Computed values

At the DFT-HSE06 level, Pd6Te5S (R32) shows a cell volume (hexagonal axes, Z = 3) of 738.8 Å³.